Calculated properties

intermetallic FePd6Pt3 (space group No. 11) by r2SCAN -> Vzz(Fe) -0.98 ×10²¹ V/m², EFG asymmetry parameter η at the Fe site 0.37
intermetallic Co3Pt4Cu5 (space group No. 156), at the lattice parameters of Co3Ag4Cu5 by SevenNet-0 (machine-learned potential) -> bulk modulus 138 GPa
hafnium iridium germanide HfIrGe (space group No. 62), neutral iridium interstitial, 24-atom supercell, elemental reference states by PBEsol -> formation energy 4.36 eV
La21Cr8C12Sb7 (space group Fm-3m) by r2SCAN -> Vzz(Cr) 5.48 ×10²¹ V/m², EFG asymmetry parameter η at the Cr site 0.00, absolute value of the nuclear quadrupole coupling constant of chromium 19.9 MHz, highest Cr NQR frequency 9.94 MHz, Vzz(C) 1.43 ×10²¹ V/m², EFG asymmetry parameter η at the C site 0.58
BaU2S5 (space group P21/c) by r²SCAN shifted to the HSE06 gap -> n∞ 2.73, ε∞ 7.48, 589 nm refractive index 3.04, birefringence in the long-wavelength limit 0.156, birefringence at 589 nm 0.252, E_onset (direct absorption, α = 1/μm) 1.82 eV
RhPdZnAl (space group P4mm) by r2SCAN -> unscreened plasma frequency 5.53 eV, square root of the mean-square Fermi velocity 7.62 ×10⁵ m/s, bulk resistivity × electron mean free path 13.7 ×10⁻¹⁶ Ω m², minimum plasma frequency 4.76 eV, maximum Drude plasma frequency 5.88 eV, electrical resistivity times electron mean free path (ρ·λ) for transport along the best axis 11.8 ×10⁻¹⁶ Ω m²
rubidium potassium uranium sulfide RbKUS4 (space group No. 63) by r²SCAN shifted to the HSE06 gap with spin–orbit coupling -> calculated absorption threshold measured from the band-gap energy 0.18 eV, E_onset (direct absorption, α = 10/μm) 1.39 eV, direct absorption coefficient at 589 nm 11 per μm, ideal solar conversion efficiency of a 0.5 micron thick PV cell without phonon-assisted absorption 27.4 %
manganese titanium oxide MnTiO4 (space group No. 66) by r²SCAN+U -> magnetic moment per atom 0.00 μB/atom